{"compound": "CuInO(PO4)", "space_group": "Pnma, no. 62", "system": "neutral copper vacancy defect, under copper-rich conditions", "method": "r2SCAN", "E_f (unrelaxed) [eV]": 4.58, "net magnetic moment change Δμ [Bohr magnetons]": 1}
{"compound": "shandite Co3Sn2S2", "system": "neutral tin vacancy defect, Wyckoff position 3a at (0, 0, 0), Sn-rich limit", "method": "r2SCAN", "E_f (unrelaxed) [eV]": 2.58, "net magnetic moment change Δμ [Bohr magnetons]": -3.8}
{"compound": "tetrataenite (FeNi)", "system": "neutral iron vacancy defect, under iron-rich conditions", "method": "r2SCAN", "E_f (unrelaxed) [eV]": 2.15, "net magnetic moment change Δμ [Bohr magnetons]": -1.8}
{"compound": "Ba2LuTaO6 (barium lutetium tantalate)", "space_group": "Fm-3m, no. 225", "system": "neutral tantalum vacancy defect, under tantalum-rich conditions", "method": "r2SCAN", "E_f (unrelaxed) [eV]": 19.87, "net magnetic moment change Δμ [Bohr magnetons]": 1}
{"compound": "Tb2Au2In", "space_group": "P4/mbm, no. 127", "system": "neutral terbium vacancy defect, under terbium-rich conditions", "method": "r2SCAN", "E_f (unrelaxed) [eV]": 3.31}
{"compound": "Zr2Al4C5", "space_group": "R-3m, no. 166", "system": "neutral aluminum vacancy defect, Al-rich chemical potential, lattice site 6c, frac. coords. [0, 0, 0.09]", "method": "r2SCAN", "E_f (unrelaxed) [eV]": 6.73, "net magnetic moment change Δμ [Bohr magnetons]": 0.0}
{"compound": "ZrMnP", "space_group": "Pnma, no. 62", "system": "neutral manganese vacancy defect, under manganese-rich conditions", "method": "r2SCAN", "E_f (unrelaxed) [eV]": 1.32, "net magnetic moment change Δμ [Bohr magnetons]": -2}
{"compound": "In8SbAs7", "space_group": "F-43m", "system": "neutral In vacancy, site 16e at 0.13 0.13 0.13, In-rich", "method": "r2SCAN+rVV10", "E_f (unrelaxed) [eV]": 3.94}